r2SCAN gives K2MnS2 (Ibam) (+1.5% strain along the [100] axis, no transverse cell relaxation) a CBM effective mass of 3.24 m_e.

PBEsol predicts that AgScF4 (P4/mmm) has a CBM effective mass of 0.60 m_e.